With r2SCAN+rVV10 with HSE06 band edges, we obtain for As on Ge's site in Sc2GeSe4 [Fd-3m] (in the growth that favours it most) (remark: further charges may be stable) a defect formation energy at the valence band maximum (q = +1) of 0.47 eV, a defect formation energy at the valence band maximum (q = 0) of 0.81 eV and a defect formation energy at the valence band maximum (q = -1) of 1.05 eV.

Calculations on As vacancy in MgCdGe2As4 [I-4] (in the growth that favours it most) with r2SCAN+rVV10 with HSE06 band edges yield a defect formation energy at the valence band maximum (q = -3) of 5.51 eV.

With r2SCAN with HSE06 band edges, we obtain for a H interstitial defect (H_i) in Mg2ZnSe2S [Cmc21] (in the growth that favours it most) a defect formation energy at the valence band maximum (q = +1) of 0.18 eV, a defect formation energy at the valence band maximum (q = 0) of 2.88 eV and a defect formation energy at the valence band maximum (q = -1) of 4.31 eV.

With r2SCAN with HSE06 band edges, we obtain for Ho at the Ca position (Ho_Ca) in CaAl2O4-II (site 4e at 0.47 0.24 0.15, in the growth that favours it most) (remark: further charges may be stable) a defect formation energy at the valence band maximum (q = +1) of -3.94 eV, a defect formation energy at the valence band maximum (q = 0) of 1.86 eV and a defect formation energy at the valence band maximum (q = -1) of 8.57 eV.

With r2SCAN with HSE06 band edges, we obtain for interstitial Al (Al_i) in CaAl4S7 [Pmn21] (in the growth that favours it most) (remark: further charges may be stable) a defect formation energy at the valence band maximum (q = +3) of -4.72 eV, a defect formation energy at the valence band maximum (q = +2) of -3.82 eV, a defect formation energy at the valence band maximum (q = +1) of -1.56 eV, a defect formation energy at the valence band maximum (q = 0) of 2.23 eV and a defect formation energy at the valence band maximum (q = -1) of 6.00 eV.

With r2SCAN with HSE06 band edges, we obtain for Zn at the Ga position (Zn_Ga) in β-Ga2O3 [C2/m] (site 4i at 0.09 0 0.29, in the growth that favours it most) (remark: further charges may be stable) a defect formation energy at the valence band maximum (q = +1) of 2.62 eV, a defect formation energy at the valence band maximum (q = 0) of 2.07 eV and a defect formation energy at the valence band maximum (q = -1) of 3.54 eV.

Calculations on an In-on-Cu antisite (In_Cu) in CuInGeSe4 [I-4] (in the growth that favours it most) with r2SCAN+rVV10 with HSE06 band edges (remark: further charges may be stable) yield a defect formation energy at the valence band maximum (q = +2) of -0.36 eV, a defect formation energy at the valence band maximum (q = +1) of 0.86 eV and a defect formation energy at the valence band maximum (q = 0) of 1.87 eV.

With r2SCAN+rVV10 with HSE06 band edges, we obtain for interstitial Mg (Mg_i) in MgBe2Te3 [Cc] (in the growth that favours it most) a defect formation energy at the valence band maximum (q = +2) of -0.06 eV and a defect formation energy at the valence band maximum (q = +1) of 1.94 eV.

With r2SCAN with HSE06 band edges, we obtain for a Ca-on-Ti antisite (Ca_Ti) in Ca3Ti2O7 [Cmc21] (in the growth that favours it most) a defect formation energy at the valence band maximum (q = -1) of 4.79 eV and a defect formation energy at the valence band maximum (q = -2) of 6.09 eV.

With r2SCAN with HSE06 band edges, we obtain for Er at the Zn position (Er_Zn) in ZnCN2 [I-42d] (in equilibrium with the phases into which the crystal would decompose) a defect formation energy at the valence band maximum (q = +1) of -1.07 eV, a defect formation energy at the valence band maximum (q = 0) of 2.67 eV and a defect formation energy at the valence band maximum (q = -1) of 6.01 eV.

With r2SCAN with HSE06 band edges, we obtain for a C vacancy defect (Vac_C) in RbC4N5 [P21/c] (site 4e at 0.45 0.74 0.65, in equilibrium with the phases into which the crystal would decompose) a defect formation energy at the valence band maximum (q = +1) of 0.80 eV, a defect formation energy at the valence band maximum (q = 0) of 1.75 eV, a defect formation energy at the valence band maximum (q = -1) of 5.79 eV and a defect formation energy at the valence band maximum (q = -2) of 11.70 eV.

Calculations on Mg at the Cu position (Mg_Cu) in BiCuW2O8 [P-1] (in the growth that favours it most) with r2SCAN with HSE06 band edges (remark: further charges may be stable) yield a defect formation energy at the valence band maximum (q = 0) of 1.62 eV.

With r2SCAN with HSE06 band edges, we obtain for F at the S position (F_S) in wurtzite-kesterite Ag2ZnSiS4 (site 2a at 0.82 0.34 0.72, in the growth that favours it most) a defect formation energy at the valence band maximum (q = +1) of -0.24 eV, a defect formation energy at the valence band maximum (q = 0) of 2.45 eV and a defect formation energy at the valence band maximum (q = -1) of 4.53 eV.

Calculations on F at the S position (F_S) in BiCuS2 [Pnma] (site 4c at 0.38 0.25 0.68, in the growth that favours it most) with r2SCAN+rVV10 with HSE06 band edges (remark: further charges may be stable) yield a defect formation energy at the valence band maximum (q = +1) of 0.45 eV and a defect formation energy at the valence band maximum (q = 0) of 1.73 eV.

With r2SCAN with HSE06 band edges, we obtain for an O vacancy defect (Vac_O) in O3-NaRhO2 (in the growth that favours it most) a defect formation energy at the valence band maximum (q = 0) of 1.02 eV, a defect formation energy at the valence band maximum (q = -1) of 3.45 eV and a defect formation energy at the valence band maximum (q = -2) of 6.32 eV.

With r2SCAN+rVV10 with HSE06 band edges, we obtain for Ge at the As position (Ge_As) in CaAs [P-62m] (site 4h at 1/3 2/3 0.22, in the growth that favours it most) (remark: further charges may be stable) a defect formation energy at the valence band maximum (q = +2) of 1.72 eV, a defect formation energy at the valence band maximum (q = +1) of 1.23 eV, a defect formation energy at the valence band maximum (q = 0) of 1.29 eV and a defect formation energy at the valence band maximum (q = -1) of 1.68 eV.

With r2SCAN with HSE06 band edges, we obtain for C at the Sb position (C_Sb) in YPtSb [F-43m] (in the growth that favours it most) a defect formation energy at the valence band maximum (q = 0) of 4.93 eV and a defect formation energy at the valence band maximum (q = -1) of 4.95 eV.

With r2SCAN with HSE06 band edges, we obtain for a H interstitial defect (H_i) in half-Heusler TaCoSn (in the growth that favours it most) a defect formation energy at the valence band maximum (q = +1) of 0.16 eV, a defect formation energy at the valence band maximum (q = 0) of 1.67 eV and a defect formation energy at the valence band maximum (q = -1) of 3.33 eV.

Calculations on F at the O position (F_O) in clinopyroxene CaZnGe2O6 [C2/c] (site 8f at 0.14 0.26 0.66, in the growth that favours it most) with r2SCAN with HSE06 band edges yield a defect formation energy at the valence band maximum (q = +1) of -2.03 eV and a defect formation energy at the valence band maximum (q = -1) of 5.41 eV.

With r2SCAN with HSE06 band edges, we obtain for F on O's site in Bi3TaO7 [P-1] (site 2i at 0.47 0.38 0.69, in the growth that favours it most) (remark: further charges may be stable) a defect formation energy at the valence band maximum (q = +1) of -1.79 eV.

With r2SCAN with HSE06 band edges, we obtain for interstitial O (O_i) in K2Ca6Si4O15 [P2/c] (in the growth that favours it most) a defect formation energy at the valence band maximum (q = +2) of 0.96 eV, a defect formation energy at the valence band maximum (q = +1) of 1.63 eV, a defect formation energy at the valence band maximum (q = 0) of 2.61 eV, a defect formation energy at the valence band maximum (q = -1) of 5.51 eV and a defect formation energy at the valence band maximum (q = -2) of 8.01 eV.

Calculations on interstitial At (At_i) in GeAt4O12 [P-1] (in equilibrium with the phases into which the crystal would decompose) with r2SCAN with HSE06 band edges yield a defect formation energy at the valence band maximum (q = +5) of -6.24 eV, a defect formation energy at the valence band maximum (q = +4) of -5.08 eV, a defect formation energy at the valence band maximum (q = +2) of -1.21 eV and a defect formation energy at the valence band maximum (q = +1) of 0.63 eV.

With r2SCAN with HSE06 band edges, we obtain for interstitial Ti in Ca2Ti3O8 [C2/m] (in the growth that favours it most) (remark: further charges may be stable) a defect formation energy at the valence band maximum (q = +4) of -12.55 eV and a defect formation energy at the valence band maximum (q = +3) of -9.13 eV.

With r2SCAN+rVV10 with HSE06 band edges, we obtain for a Cd vacancy defect (Vac_Cd) in ordered Mg0.25Cd0.75Se [P-43m] (in the growth that favours it most) a defect formation energy at the valence band maximum (q = -2) of 4.17 eV.

Calculations on interstitial N in α-NaFeO2-type SrHfN2 [R-3m] (in the growth that favours it most) with r2SCAN with HSE06 band edges (remark: further charges may be stable) yield a defect formation energy at the valence band maximum (q = +3) of 2.45 eV, a defect formation energy at the valence band maximum (q = +1) of 2.89 eV, a defect formation energy at the valence band maximum (q = 0) of 3.81 eV and a defect formation energy at the valence band maximum (q = -1) of 4.66 eV.

Calculations on Mo vacancy in Mg3MoN4 [Pmn21] (in equilibrium with the phases into which the crystal would decompose) with r2SCAN with HSE06 band edges (remark: further charges may be stable) yield a defect formation energy at the valence band maximum (q = -2) of 14.52 eV, a defect formation energy at the valence band maximum (q = -3) of 18.96 eV, a defect formation energy at the valence band maximum (q = -4) of 23.04 eV and a defect formation energy at the valence band maximum (q = -5) of 27.73 eV.

Calculations on interstitial S (S_i) in AgCuIn2S4 [I-42m] (in the growth that favours it most) with r2SCAN with HSE06 band edges (remark: further charges may be stable) yield a defect formation energy at the valence band maximum (q = 0) of 1.73 eV.

Calculations on F at the Te position (F_Te) in ordered MgTe0.5Se0.5 [I-42d] (in the growth that favours it most) with r2SCAN+rVV10 with HSE06 band edges yield a defect formation energy at the valence band maximum (q = +1) of -0.29 eV, a defect formation energy at the valence band maximum (q = 0) of 2.17 eV, a defect formation energy at the valence band maximum (q = -1) of 4.79 eV and a defect formation energy at the valence band maximum (q = -2) of 8.50 eV.

Calculations on interstitial H in Ga2AlN3 [Imm2] (in the growth that favours it most) with r2SCAN with HSE06 band edges yield a defect formation energy at the valence band maximum (q = +1) of 0.04 eV, a defect formation energy at the valence band maximum (q = 0) of 3.68 eV and a defect formation energy at the valence band maximum (q = -1) of 5.62 eV.

Calculations on an Y vacancy defect (Vac_Y) in delafossite YCuO2 [R-3m] (in the growth that favours it most) with r2SCAN with HSE06 band edges (remark: further charges may be stable) yield a defect formation energy at the valence band maximum (q = -2) of 5.95 eV and a defect formation energy at the valence band maximum (q = -3) of 7.44 eV.

With r2SCAN+rVV10 with HSE06 band edges, we obtain for interstitial P (P_i) in K3Na2SnP3 [Cmce] (in the growth that favours it most) (remark: further charges may be stable) a defect formation energy at the valence band maximum (q = +2) of 0.60 eV, a defect formation energy at the valence band maximum (q = +1) of 0.75 eV, a defect formation energy at the valence band maximum (q = 0) of 1.26 eV and a defect formation energy at the valence band maximum (q = -1) of 2.77 eV.

Calculations on O at the N position (O_N) in Zn2VN3 [Cmc21] (site 8b at 0.15 0.18 0.39, in equilibrium with the phases into which the crystal would decompose) with r2SCAN with HSE06 band edges (remark: further charges may be stable) yield a defect formation energy at the valence band maximum (q = +1) of -1.55 eV and a defect formation energy at the valence band maximum (q = 0) of 0.64 eV.